Simulation summary

RbSrLaTeO6 [F-43m] by MACE-MPA-0 (machine-learned potential) => unit cell volume (40 atoms) 640.6 Å³, volume per atom 16.01 Å³
Al2 As4 Sr3 [C2/c] by r²SCAN => volume of the unit cell 971.9 Å³, number of formula units Z 4, volume per atom 27.00 Å³
Ti2FeSi2 [C2/m] by r²SCAN => cell volume 279.0 Å³, number of formula units Z 4, volume per atom 13.95 Å³
Ca1 Cr2 S4 [Fd-3m] by r²SCAN => volume of the unit cell (Z = 8) 1172 Å³
LiCl (lithium chloride) [P6_3mc] by PBE+D3 => unit cell volume (Z = 2) 79.91 Å³, volume per atom 19.98 Å³
Bi2 O6 Pb1 Sn1 [R-3] by LDA => volume of the unit cell (hexagonal axes) 469.3 Å³, number of atoms in the cell 30, volume per atom 15.64 Å³
Hg3 Se2 Te1 [Imm2] by AM05 => conventional cell volume (Z = 2) 373.7 Å³, volume per atom 31.15 Å³
Si5 Ti1 W3 [Cm] by r²SCAN => conventional cell volume 251.6 Å³, number of formula units Z 2